Au5Ag4In6 (Cm), Zn substituting for Ag (site 3 of 4), 1 in 12 by vdW-DF-C09 (remark: doubtful: it includes the strain energy of another functional's geometry) → ΔE_sub -0.4 eV
orthorhombic Ag3 Pd13 (Amm2), Au incorporated on the Pd sublattice (AuPd) (site 5 of 7), 1/26 substitution by r2SCAN → ΔE_sub -0.2 eV
rhombohedral Au1 Cu1 Rh2 Sc4 (R-3m), Ni incorporated on the Cu sublattice (NiCu), 1/4 substitution by r2SCAN → ΔE_sub -0.3 eV
Hf4SeS (P-6m2), Ti substituting for Hf (3-fold site), 1 in 16 by HSE06 → ΔE_sub 0.3 eV
orthorhombic Ga3 In1 P4 (Amm2), Zn incorporated on the In sublattice (ZnIn), 1/4 substitution by HSE06 → ΔE_sub 0.8 eV
monoclinic Pb1 S4 Sn3 (Pm), Cl incorporated on the S sublattice (ClS) (site 3 of 4), 1/16 substitution by rVV10 → ΔE_sub -0.1 eV
Sc6PdSi2 (P31m), As substituting for Si, 1 in 6 by r2SCAN+SOC (remark: doubtful: it includes the strain energy of another functional's geometry) → ΔE_sub -1.4 eV
orthorhombic Cu3 Nb4 (Cmmm), Pt incorporated on the Cu sublattice (PtCu), 1/12 substitution by rVV10 (remark: doubtful: it includes the strain energy of another functional's geometry) → ΔE_sub -1.3 eV
cubic As1 Ni1 Zn1 (F-43m), In incorporated on the Zn sublattice (InZn), 1/8 substitution by HSE06 → ΔE_sub 0.3 eV
monoclinic Al6 Fe5 (C2/m), Mn incorporated on the Fe sublattice (MnFe) (8-fold site), 1/15 substitution by PBEsol → ΔE_sub 0.4 eV
Hf3GaN2 (P63/mmc), C substituting for N, 1 in 16 by r2SCAN → ΔE_sub 1.3 eV
orthorhombic Si1 W2 (Fddd), Ga incorporated on the Si sublattice (GaSi), 1/12 substitution by r2SCAN+SOC (remark: doubtful: it includes the strain energy of another functional's geometry) → ΔE_sub 1.2 eV
cubic Au1 Cu1 Ga1 Sc1 (F-43m), Ag incorporated on the Cu sublattice (AgCu), 1/8 substitution by PBEsol → ΔE_sub 0.0 eV
monoclinic Ge5 Se2 Sn3 Te6 (Cm), I incorporated on the Te sublattice (ITe) (site 1 of 6), 1/18 substitution by HSE06 (remark: doubtful: it includes the strain energy of another functional's geometry) → ΔE_sub 0.6 eV
monoclinic Al4 As5 In4 P3 (Cm), Mg incorporated on the In sublattice (MgIn) (site 2 of 4), 1/8 substitution by MS-PBEl (remark: doubtful: it includes the strain energy of another functional's geometry) → ΔE_sub 0.0 eV
monoclinic Pt1 Rb2 Te2 (C2/m), Fe incorporated on the Pt sublattice (FePt), 1/7 substitution by PET-OMat-S (machine-learned potential) → ΔE_sub 1.5 eV